First-principles data

When In3Ga4Sn2 (P-1) is calculated with r²SCAN, the Sn-site Vzz is 5.39 ×10²¹ V/m² and the asymmetry parameter of the electric field gradient at Sn is 0.30. When Y2Hf2O5S2 (I4/mmm) is calculated with HSE, the theoretical smallest valence-to-conduction band separation at the same k-point is 3.54 eV, the theoretical Eg^SOC is 3.49 eV and the theoretical spin-orbit-corrected direct band-gap energy is 3.49 eV. When BaCa2Mg6N6 (P-31m) is calculated with r²SCAN, the V/N is 14.1 Å³ per atom. We ran LDA on CoTiTe (F-43m) and found that its V/N is 16.1 Å³ per atom. When Sr2Eu(AsO4)2 (R-3m) is calculated with r²SCAN, the DOS at EF is 0.053 per eV per atom. We ran r²SCAN with HSE06 band edges on the point defect Ca(i) in dmitryivanovite (monocalcium aluminate) (remark: further charges may be stable) and found that its number of unpaired electrons per defect of charge +2 is 0.00 and its number of unpaired electrons per defect of charge +1 is 1. When GaAl4P5 (Imm2) is calculated with r²SCAN, the mass-specific isochoric heat capacity at 298 K is 0.621 J g⁻¹ K⁻¹. We ran r²SCAN on Ti4GeC2S (P-6m2) and found that its DOS within ~0.2 eV of EF is 0.392 states/eV per atom. When the point defect Al(Zn) in KZn2(BO3)Cl2 (R32) (growth conditions giving the lowest defect formation energy) is calculated with r²SCAN with HSE06 band edges (remark: further charges may be stable), the formation energy ΔEf with the Fermi level at the center of the bandgap is 0.39 eV. We ran r²SCAN on the (010) surface of NaCaAsO4 (Pnma) (ending in half a plane of Na over O, from the bulk band edges) and found that its surface ionization potential (IP) is 6.42 eV. When the point defect Cl(O) in indium niobate (P2/c) (4g position, fractional coordinates 0.24, 0.12, 0.6, growth environment where the defect forms most readily) is calculated with r²SCAN with HSE06 band edges, the charge-state 0 formation energy (EF at the VB maximum) is 2.57 eV and the charge-state -1 formation energy (EF at the VB maximum) is 6.99 eV. When Ba2YGaTe5 (Cmc21) is calculated with HSE06 + spin-orbit coupling, the intrinsic carrier density at 600 K is 8.8e+15 cm⁻³ and the intrinsic carrier density at 900 K is 2.7e+17 cm⁻³.